Simulation summary

C30H22N2S6 (No. 2) was studied in r²SCAN+rVV10, where its average QTAIM atomic volume of C equals 9.9 Å^3, its average QTAIM atomic volume of H equals 6.3 Å^3, its average QTAIM atomic volume of N equals 10.4 Å^3 and its average QTAIM atomic volume of S equals 27.1 Å^3.

Within r²SCAN+rVV10, AcCe2Cs3Se6 (No. 12) is found to have a m_e* of 10.00 m0.

MnGe2Br6 (No. 12) was studied in r²SCAN+U+rVV10, where its m*_DOS,h equals 2.3 m0, its 300 K effective density of valence-band states N_V equals 9e+19 cm⁻³ and its splitting between the top valence band and the next same-spin band equals 0.04 eV.

Within DFT (PBEsol), La2CuSi (Fm-3m) (remark: without LO-TO splitting) is found to have a highest phonon wavenumber at q = 0 (without LO–TO splitting) of 214 cm^-1.

Within r²SCAN+rVV10, TiCu2Fr2Te4 (No. 21) is found to have a m_e* (DOS) of 0.85 m0, a conduction band effective density of states N_c at 300 K of 2e+19 cm⁻³, an energy separation to the next conduction band of 0.32 eV, an effective hole mass of 1.2 m0, a m*_DOS,h of 1.2 m0 and a 300 K effective density of valence-band states N_V of 3.5e+19 cm⁻³.

Within DFT (r2SCAN), AlRhCaSi2 (No. 119) is found to have an incompressibility of 114 GPa.

Within DFT (r2SCAN), ScNa3P2O8 (No. 12) is found to have a crystallographic density D_x of 3.063 g/cm3, an average nearest-neighbor distance of 1.730 Å, an a-axis lattice constant of 8.643 Å, a cell parameter along the b axis of 5.449 Å, a c of 6.996 Å and a cell angle beta (conventional cell) of 90.63 deg.

Within DFT (r2SCAN), Ir2FeMo (No. 139) is found to have an EFG asymmetry (Mo) of 0.00, an iron electric field gradient (V_zz) of 2.11 ×10²¹ V/m² and an EFG asymmetry (Fe) of 0.00.

Within r²SCAN+D3(BJ), a Cu_Mg center in V2MgO6 (No. 15) (1 in 4) is found to have a substitution energy of 5.27 eV.

Within DFT (r2SCAN), PuSrF5 (No. 15) is found to have a hole mass along the a-axis of 13 m0.

Within rev-vdW-DF2, the BiTi(001) surface (No. 129) is found to have an electron work function of 4.47 eV.

The (01-11) surface of hexagonal Y2O2S (P-3m1) (ending in O over Y, from the bulk band edges) was studied in hybrid DFT (HSE06), where its surface electron affinity (EA) equals 1.89 eV.

VNa2F5 (No. 15) was studied in r²SCAN+U shifted to the HSE06 gap, where its optical absorption edge at 1 μm⁻¹ (direct transitions only) equals 6.30 eV, its calculated energy difference ΔE (absorption onset minus band gap) equals 2.52 eV, its optical absorption edge at 10 μm⁻¹ (direct transitions only) equals 7.51 eV, its 589 nm absorption coefficient due to k-conserving transitions equals 0.00 per μm and its ideal solar conversion efficiency of a 0.5 micron thick PV cell without phonon-assisted absorption equals 0.1 %.

Ta(110) on ZrO2(101) (tetragonal zirconia structure) was studied in r²SCAN+rVV10 (remark: this method failed a lab check: a work of adhesion's change between two substrates), where its ideal work of separation (W_sep) equals 2.40 J/m2, its W_ad (capped at 2γ_metal) equals 2.40 J/m2 and its Young–Dupré contact angle equals 99 deg.

Within RPA@r²SCAN, AlZn2Ti5 (No. 139) is found to have a ΔE_f of -0.22 eV/atom.

Fm-3m CdF2(110) on Ia-3 Lu2O3(110) was studied in r²SCAN+rVV10, where its separation work equals 2.40 J/m2, its shortest film–substrate distance equals 2.16 Å and its interface dipole potential equals 0.326 eV.

Within r²SCAN with HSE06 band edges, amorphous ZrO2 with a largely disordered Lu3Pt metal gate, with 4.5 O/nm² at the interface (remark: a learned potential made the glass; doubtful) is found to have a p-type Schottky barrier of 4.386 eV.

Within r²SCAN with HSE06 band edges, a Te_Sb center in CoSbS3 (No. 62) (remark: further charges may be stable) is found to have a spectral width of the emission at T = 300 K (h⁺ capture, initial q = -1) of 0.29 eV.

Within r²SCAN+rVV10 and r²SCAN, AlZnSbTe (No. 160) is found to have an elastic modulus c11 of 97.4 GPa, an elastic modulus c12 of 35.0 GPa, an elastic modulus c13 of 29.1 GPa, an elastic modulus c33 of 105 GPa, an elastic modulus c44 of 25.2 GPa and an elastic modulus c14 of -8.6 GPa.

Within r²SCAN+rVV10, monolayer GeS on Pd(110) (remark: the sheet didn't stay whole) is found to have a W_ad (unrelaxed) of 3.80 J/m2, an equilibrium interlayer distance d_eq of 1.24 Å, a WF of the contact of 4.84 eV and a ΔE_vac on adding the sheet of -0.0911 eV.

Within hybrid DFT (HSE06), MoSiGe (No. 153) (at 3 GPa) is found to have a calculated minimum direct band gap of 0.983 eV.

Within DFT (r2SCAN), Fe3MnSi8 (No. 123) is found to have a CIELAB lightness L* of 72, a CIELAB a* of -1, a CIELAB b* of 1 and a metric chroma C*_ab of 2.

U2AgLi3Te6 (No. 12) was studied in r²SCAN+rVV10, where its energy above the ground-state hull equals 59 meV/atom, its crystal binding energy relative to isolated atoms equals 3.84 eV/atom, its crystallographic density D_x equals 6.78 g/cm3 and its SOC-corrected formation energy equals -0.912 eV/atom.

Within r²SCAN+rVV10, R-3m NaN3(11-20) on I-42d CuGaS2(101), fit 2 is found to have a separation work of 0.555 J/m2, a shortest film–substrate distance of 2.00 Å and an interface dipole potential of -1.28 eV.